First-principles data

Calculations on LaMn2GeC (space group Cmcm) with r²SCAN yield an elastic modulus c11 of 165 GPa, an elastic modulus c12 of 42.8 GPa, an elastic modulus c13 of 73.6 GPa, an elastic modulus c22 of 162 GPa, an elastic modulus c23 of 29.7 GPa and an elastic modulus c33 of 172 GPa.

With r2SCAN+rVV10, we obtain for rhombohedral Ti3IrTe8 (space group No. 166) an elastic modulus c11 of 75.6 GPa, an elastic modulus c12 of 22.8 GPa, an elastic modulus c13 of 12.6 GPa, an elastic modulus c33 of 37.6 GPa, an elastic modulus c44 of 9.6 GPa and an elastic modulus c14 of 0.3 GPa.

Calculations on CuScF5 (space group C2/c) with r²SCAN yield an elastic modulus c44 of 39.5 GPa, an elastic modulus c55 of 71.0 GPa, an elastic modulus c66 of 24.2 GPa, an elastic modulus c15 of 71.4 GPa, an elastic modulus c25 of -23.8 GPa and an elastic modulus c35 of -12.6 GPa.

With r2SCAN+rVV10, we obtain for triclinic C11H11BF2O3S (space group No. 2) an elastic modulus c24 of 0.1 GPa, an elastic modulus c25 of -1.6 GPa, an elastic modulus c26 of 0.1 GPa, an elastic modulus c34 of -3.4 GPa, an elastic modulus c35 of 10.4 GPa and an elastic modulus c36 of -3.3 GPa.

Calculations on triclinic SrYMnS4 (space group No. 2) with r²SCAN yield an elastic modulus c24 of -8.2 GPa, an elastic modulus c25 of 8.4 GPa, an elastic modulus c26 of 1.9 GPa, an elastic modulus c34 of -5.8 GPa, an elastic modulus c35 of 4.3 GPa and an elastic modulus c36 of -2.6 GPa.

Calculations on monoclinic Y2Sc3Se6 (space group No. 12) with r²SCAN yield an elastic modulus c46 of 18.9 GPa.

Calculations on orthorhombic CaMg2Pd (space group No. 63) with r²SCAN yield an elastic modulus c11 of 64.1 GPa, an elastic modulus c12 of 35.4 GPa, an elastic modulus c13 of 45.1 GPa, an elastic modulus c22 of 61.2 GPa, an elastic modulus c23 of 30.3 GPa and an elastic modulus c33 of 71.6 GPa.

Calculations on La3Pt2Si4 (space group C2/m) with r²SCAN yield an elastic modulus c46 of 0.4 GPa.

Calculations on Ti3MoPd2 (space group Cmmm) with r²SCAN yield an elastic modulus c44 of 60.5 GPa, an elastic modulus c55 of 58.5 GPa and an elastic modulus c66 of 70.9 GPa.

Calculations on triclinic PbCuF6 (space group No. 2) with r²SCAN yield an elastic modulus c11 of 49.3 GPa, an elastic modulus c12 of -0.5 GPa, an elastic modulus c13 of 27.6 GPa, an elastic modulus c22 of 38.5 GPa, an elastic modulus c23 of 22.6 GPa and an elastic modulus c33 of 75.1 GPa.

Calculations on monoclinic CaLaMnMoO6 (space group No. 7) with r2SCAN+U yield an elastic modulus c11 of 230 GPa, an elastic modulus c12 of 110 GPa, an elastic modulus c13 of 108 GPa, an elastic modulus c22 of 212 GPa, an elastic modulus c23 of 109 GPa and an elastic modulus c33 of 226 GPa.

Calculations on C8H8N4O2S (space group Cc) with r2SCAN+rVV10 yield an elastic modulus c46 of -2.2 GPa.

Calculations on monoclinic La2BiO5 (space group No. 5) with r²SCAN yield an elastic modulus c44 of 24.0 GPa, an elastic modulus c55 of 42.0 GPa, an elastic modulus c66 of 27.2 GPa, an elastic modulus c15 of -4.2 GPa, an elastic modulus c25 of -2.1 GPa and an elastic modulus c35 of -10.5 GPa.

Calculations on triclinic GeTeSe (space group No. 1) with r2SCAN+rVV10 yield an elastic modulus c24 of -3.3 GPa, an elastic modulus c25 of -2.5 GPa, an elastic modulus c26 of -0.3 GPa, an elastic modulus c34 of 2.9 GPa, an elastic modulus c35 of -2.4 GPa and an elastic modulus c36 of 1.1 GPa.

With r2SCAN+rVV10, we obtain for monoclinic AuS (space group No. 12) an elastic modulus c44 of 5.2 GPa, an elastic modulus c55 of 6.0 GPa, an elastic modulus c66 of 35.5 GPa, an elastic modulus c15 of 1.0 GPa, an elastic modulus c25 of 1.2 GPa and an elastic modulus c35 of -1.2 GPa.

With r²SCAN, we obtain for tetragonal Ba2Ag4Ga3Ge (space group No. 115) an elastic modulus c11 of 90.9 GPa, an elastic modulus c13 of 50.8 GPa, an elastic modulus c33 of 64.3 GPa and an elastic modulus c66 of 9.1 GPa.

Calculations on Ca2Ir2Sn3 (space group C2/m) with r²SCAN yield an elastic modulus c11 of 125 GPa, an elastic modulus c12 of 56.5 GPa, an elastic modulus c13 of 49.7 GPa, an elastic modulus c22 of 173 GPa, an elastic modulus c23 of 84.7 GPa and an elastic modulus c33 of 161 GPa.

With r²SCAN, we obtain for Hf2ZrSn (space group Cmcm) an elastic modulus c44 of 46.6 GPa, an elastic modulus c55 of 103 GPa and an elastic modulus c66 of 48.0 GPa.

With r²SCAN, we obtain for NbAsO4 (space group P-1) an elastic modulus c45 of -1.1 GPa, an elastic modulus c46 of 2.1 GPa and an elastic modulus c56 of 1.6 GPa.

With r²SCAN, we obtain for tetragonal SrLaRu2Ge2 (space group No. 99) an elastic modulus c11 of 159 GPa, an elastic modulus c12 of 57.6 GPa, an elastic modulus c13 of 31.7 GPa, an elastic modulus c33 of 45.0 GPa, an elastic modulus c44 of 24.5 GPa and an elastic modulus c66 of 77.4 GPa.

With r²SCAN, we obtain for orthorhombic Pd5Cu3 (space group No. 65) an elastic modulus c11 of 199 GPa, an elastic modulus c12 of 164 GPa, an elastic modulus c13 of 159 GPa, an elastic modulus c22 of 219 GPa, an elastic modulus c23 of 152 GPa and an elastic modulus c33 of 215 GPa.

Calculations on monoclinic C2H10MgN8O4 (space group No. 14) with r2SCAN+rVV10 yield an elastic modulus c11 of 44.8 GPa, an elastic modulus c12 of 41.9 GPa, an elastic modulus c13 of 16.9 GPa, an elastic modulus c22 of 91.1 GPa, an elastic modulus c23 of 26.7 GPa and an elastic modulus c33 of 36.5 GPa.

With r²SCAN, we obtain for monoclinic Co7Sn8 (space group No. 10) an elastic modulus c44 of 74.1 GPa, an elastic modulus c55 of 64.4 GPa, an elastic modulus c66 of 73.9 GPa, an elastic modulus c15 of 13.3 GPa, an elastic modulus c25 of -16.9 GPa and an elastic modulus c35 of 16.0 GPa.

With r²SCAN, we obtain for tetragonal YPt9Al2 (space group No. 123) an elastic modulus c11 of 299 GPa, an elastic modulus c12 of 182 GPa, an elastic modulus c13 of 181 GPa, an elastic modulus c33 of 307 GPa, an elastic modulus c44 of 101 GPa and an elastic modulus c66 of 94.0 GPa.

Calculations on Ag2NiGeS4 (space group P1) with r²SCAN yield an elastic modulus c24 of -1.5 GPa, an elastic modulus c25 of -5.3 GPa, an elastic modulus c26 of 2.0 GPa, an elastic modulus c34 of -1.4 GPa, an elastic modulus c35 of -4.2 GPa and an elastic modulus c36 of 3.0 GPa.

Calculations on cubic Pd13Te3 (space group No. 227) with r²SCAN yield an elastic modulus c11 of 153 GPa, an elastic modulus c12 of 146 GPa and an elastic modulus c44 of 64.1 GPa.

Calculations on orthorhombic Ti3GeO8 (space group No. 21) with r²SCAN yield an elastic modulus c44 of 56.4 GPa, an elastic modulus c55 of 112 GPa and an elastic modulus c66 of 57.4 GPa.

With r²SCAN, we obtain for La3Al4Sn2 (space group C2/m) an elastic modulus c11 of 122 GPa, an elastic modulus c12 of 41.2 GPa, an elastic modulus c13 of 23.6 GPa, an elastic modulus c22 of 151 GPa, an elastic modulus c23 of 38.6 GPa and an elastic modulus c33 of 135 GPa.

Calculations on MgHfO3 (space group R-3) with r²SCAN yield an elastic modulus c11 of 308 GPa, an elastic modulus c12 of 137 GPa, an elastic modulus c13 of 83.2 GPa, an elastic modulus c33 of 246 GPa, an elastic modulus c44 of 75.6 GPa and an elastic modulus c14 of 12.8 GPa.

Calculations on Cu2CdGeSe4 (space group Pc) with r²SCAN yield an elastic modulus c44 of 22.9 GPa, an elastic modulus c55 of 20.6 GPa, an elastic modulus c66 of 20.5 GPa, an elastic modulus c15 of -0.3 GPa, an elastic modulus c25 of -0.2 GPa and an elastic modulus c35 of 1.1 GPa.

With r²SCAN, we obtain for hexagonal Ca3Au5 (space group No. 189) an elastic modulus c11 of 112 GPa, an elastic modulus c12 of 60.7 GPa, an elastic modulus c13 of 50.7 GPa, an elastic modulus c33 of 78.8 GPa and an elastic modulus c44 of 31.1 GPa.

With r²SCAN, we obtain for La3Mg3Au2In (space group P-62m) an elastic modulus c11 of 71.0 GPa, an elastic modulus c12 of 35.2 GPa, an elastic modulus c13 of 54.4 GPa, an elastic modulus c33 of 86.0 GPa and an elastic modulus c44 of 33.4 GPa.